First-principles data

[r2SCAN with HSE06 band edges] Li2MgSi [P-43m], Li vacancy, site 1a at 0 0 0, in the growth that favours it most (remark: Its formation energy is below zero at every Fermi level, so either the crystal takes up this defect in bulk, or a competing phase that would limit it isn't listed): formation energy with Fermi level at valence band top (charge 0) = -0.38 eV, formation energy with Fermi level at valence band top (charge -1) = -0.37 eV
[DFT (r2SCAN)] Tl2OsO6 [P42/mnm]: net magnetic moment = 0.00 μB per atom